P-3m1 AgScSe2(0001) on a P6_3/mmc MoSe2(0001) substrate, fit 2 by r2SCAN+rVV10 => work of separation 0.623 J/m², shortest distance across 2.60 Å, interface dipole -0.290 eV
Hf(0001)/β-YF3-type YF3(111) interface by r2SCAN+rVV10 (remark: this method failed a lab check: a work of adhesion's change between two substrates) => work of separation 1.28 J/m², work of adhesion (at most twice the metal's surface energy) 1.28 J/m², contact angle 114 degrees
Fm-3m HfO2(110) on a P4_2/mnm GeO2(110) substrate by r2SCAN+rVV10 => work of separation 1.51 J/m², shortest distance across 1.74 Å, interface dipole -1.87 eV
Pnma Pd3B(001) on a F-43m SiC(110) substrate by r2SCAN+rVV10 (remark: this method failed a lab check: work of separation) => work of separation 3.40 J/m²
Pbam PbZrO3(001) on an Amm2 BaTiO3(010) substrate by r2SCAN+rVV10 => work of separation 1.21 J/m², shortest distance across 2.10 Å, interface dipole 0.84 eV
P6_3/mmc Ti2AlN(0001) on a Fm-3m Li3Sb(110) substrate, fit 4 by r2SCAN+rVV10 (remark: this method failed a lab check: work of separation) => work of separation 2.17 J/m²
Pmmn RuB2(110) on a P6_3/mmc Pr(0001) substrate by r2SCAN+rVV10 => work of separation 3.44 J/m², shortest distance across 2.65 Å, contact potential 2.04 eV
I4/mmm NbGa3(112) on I4/mmm TiAl3(112) by r2SCAN+rVV10 => work of separation 3.58 J/m², shortest distance across 2.63 Å, contact potential 0.121 eV
Pnma Sb2Se3(100) on Cmcm SnSe(010) by r2SCAN+rVV10 => work of separation 0.30 J/m², shortest distance across 3.18 Å, interface dipole 0.01 eV
C2/m As2Te3(001) on a R-3m Bi2Se3(0001) substrate by r2SCAN+rVV10 => work of separation 0.278 J/m², shortest distance across 3.21 Å
Fm-3m Ir(100) on a P6_3/mmc RhTe(10-10) substrate by r2SCAN+rVV10 => work of separation 2.88 J/m², shortest distance across 2.46 Å, contact potential 0.91 eV
R-3 MgPdF6(0001) on a P4_2/mnm SnO2(100) substrate, fit 2 by r2SCAN+rVV10 => work of separation 0.386 J/m², shortest distance across 1.95 Å, interface dipole 2.92 eV
Pnma CoB(210) on an Im-3m Nb(110) substrate by r2SCAN+rVV10 => work of separation 4.94 J/m², shortest distance across 2.16 Å, contact potential 0.66 eV
Cmcm ScSi(010) on a P6_3/mmc NiAs(10-11) substrate by r2SCAN+rVV10 => work of separation 3.25 J/m², shortest distance across 2.17 Å, contact potential -2.09 eV
Pnma SrHfO3(101) on a Pnma CsPbBr3(010) substrate by r2SCAN+rVV10 => work of separation 1.03 J/m², shortest distance across 2.42 Å, interface dipole -1.24 eV
P4/nmm TaMoN(001) on an I4_1/amd Mg2NF(001) substrate by r2SCAN+rVV10 (remark: this method failed a lab check: work of separation) => work of separation 2.18 J/m²
F-43m CdSe(100) on a Pbcn Rh2S3(100) substrate by r2SCAN+rVV10 => work of separation 1.06 J/m², shortest distance across 2.59 Å, interface dipole -0.56 eV
P6_3/mmc V2GaC(0001) on a P6_3/mmc NbSe2(0001) substrate by r2SCAN+rVV10 => work of separation 2.81 J/m², shortest distance across 2.38 Å, contact potential -1.01 eV
I4_1/amd TiO2(101) on a P-3m1 SnSe2(0001) substrate by r2SCAN+rVV10 => work of separation 0.27 J/m², shortest distance across 2.92 Å, interface dipole 0.14 eV
Ir(111)/spinel-type ZnAl2O4(001) interface by r2SCAN+rVV10 (remark: this method failed a lab check: a work of adhesion's change between two substrates) => work of separation 1.06 J/m², work of adhesion (at most twice the metal's surface energy) 1.06 J/m², contact angle 129 degrees
P63/mmc Li3P(10-10) on I-42m Ag2ZnSnS4(110) by r2SCAN+rVV10 => work of separation 0.698 J/m², shortest distance across 2.33 Å, interface dipole -2.12 eV
Pm-3m BaSnO3(100) on a P4_2/ncm AuBr(001) substrate by r2SCAN+rVV10 => work of separation 0.376 J/m², shortest distance across 2.80 Å, interface dipole -1.14 eV
Fd-3m YPt2(110) on a Pna2_1 ZnSiN2(010) substrate by r2SCAN+rVV10 (remark: this method failed a lab check: work of separation) => work of separation 2.22 J/m²
Pm-3m CoGa(110) on P-3m1 Ti2O(01-11) by r2SCAN+rVV10 => work of separation 3.26 J/m², shortest distance across 2.30 Å, contact potential 1.41 eV
Pm-3m AuZn(110) on a C2/c Bi2Se3O10(100) substrate by r2SCAN+rVV10 (remark: this method failed a lab check: work of separation) => work of separation 0.738 J/m²
P2_1/m HfSe3(001) on a Pnna SnWO4(010) substrate by r2SCAN+rVV10 => work of separation 0.19 J/m², shortest distance across 3.53 Å, interface dipole -0.21 eV
In(101)/N-terminated TaN(10−12) (tungsten carbide type) interface by r2SCAN+rVV10 => work of separation 1.24 J/m², work of adhesion (at most twice the metal's surface energy) 1.03 J/m², contact angle 0 degrees, spacing 1.72 Å
R-3m CuGaO2(01-12) on F-43m AgI(110) by r2SCAN+rVV10 => work of separation 0.379 J/m², shortest distance across 2.32 Å, interface dipole -0.448 eV
Cmcm ZrSi(111) on an Immm Nb3B4(001) substrate by r2SCAN+rVV10 => work of separation 3.73 J/m², shortest distance across 2.42 Å, contact potential 0.14 eV
R-3 ZnSnF6(01-12) on a P31c Si3N4(10-10) substrate by r2SCAN+rVV10 => work of separation 2.25 J/m², shortest distance across 1.57 Å, interface dipole 1.09 eV
Fm-3m TiN(100) on P63/mmc ScTe(10-11) by r2SCAN+rVV10 => work of separation 1.34 J/m², shortest distance across 2.18 Å, contact potential -0.856 eV
Pnma BiCuS2(001) on Pnma CuSbS2(001) by r2SCAN+rVV10 => work of separation 0.835 J/m², shortest distance across 2.27 Å, interface dipole -0.0520 eV